RbSr4GdAg6(AsO4)6 (space group P-1); r²SCAN (remark: the magnetic order is undecided); total spin moment: 7.00 μB per formula unit